Simulation summary

1. Ru2Pt (Immm): DFT-r2SCAN lowest Γ-point phonon frequency excluding acoustic modes (imaginary reported as negative) 125.2 cm-1, electron-phonon coupling constant λ 0.410, electron mean free path λ (300 K) 7.455 nm
2. filled skutterudite ThFe4P12: DFT-r2SCAN magnetic moment per atom 0.0 μB/atom
3. 2H-SiC (P63mc), As on Si's site: r2SCAN with HSE06 band edges (remark: further charges may be stable) (+1/0) defect level above the top of the valence band 3.12 eV, (+1/0) defect level below the bottom of the conduction band 0.05 eV [measured: SiC (4H, P63mc): defect level below the conduction band = 67 meV, or 0.067 eV (for As, donor, hexagonal site, Hall effect), defect level below the conduction band = 66.8 meV, or 0.0668 eV (for As, donor, hexagonal site)]
4. Y2NiAl8 (P4/mmm): DFT-r2SCAN ε_2^inter(0.5 eV) 25, ε_2^inter(0.75 eV) 26, ε_2^inter(1 eV) 22, ε_2^inter(1.25 eV) 19, ε_2^inter(1.5 eV) 24, ε_2^inter(2 eV) 26
5. ScTi2O5 (Cc): r2SCAN+U and HSE06 wavenumber of the most intense infrared band 292 cm-1, intensity of the strongest infrared line 1419 km/mol, summed IR intensity ΣI_IR 10822 km/mol, maximum polar-mode LO frequency ω_LO 796 cm-1
6. Sr4Zr3TiO12 (P-1): DFT-r2SCAN mean Sr on-site force constant 103 N/m, mean Zr on-site force constant 365 N/m, mean Ti on-site force constant 286 N/m, mean O on-site force constant 168 N/m
7. HfTiMn (Imma): DFT-r2SCAN V_zz at the Hf nucleus 4.73 ×10²¹ V/m², asymmetry parameter η of the Hf EFG tensor 0.50, modulus of the hafnium nuclear quadrupole coupling e²Qq/h 386 MHz, highest Hf NQR frequency 80.5 MHz, V_zz at the Ti nucleus 1.05 ×10²¹ V/m², asymmetry parameter η of the Ti EFG tensor 0.25
8. CsNdO2 (P63/mmc), calculated at 300 K: DFT-r2SCAN lattice thermal conductivity along the a axis 6.2 W/mK, κ_L,b 6.2 W/mK, phonon thermal conductivity parallel to c 3.8 W/mK
9. Na4PbS4 (P-421c): DFT-r2SCAN V_zz at the S nucleus 16.6 ×10²¹ V/m², asymmetry parameter η of the S EFG tensor 0.11, modulus of the sulfur nuclear quadrupole coupling e²Qq/h 27.9 MHz, highest S NQR frequency 14.0 MHz
10. GaAl4P5 (Imm2), (010) surface, ending in AlP over AlP, AlP and AlP, from the bulk band edges: DFT-r2SCAN surface ionization potential 5.8 eV
11. HfNbSnS6 (R3): rVV10 lowest Γ-point phonon frequency excluding acoustic modes (imaginary reported as negative) 52.37 cm-1
12. LuY3O6 (C2), H_i, at the chemical potential limit most favorable to the defect: r2SCAN with HSE06 band edges formation energy (E_F = E_g/2) 0.90 eV